Calculations on orthorhombic La₃YBi₄ intermetallic (Cmmm) with r2SCAN+rVV10 yield a D(EF) of 0.094 per eV per atom.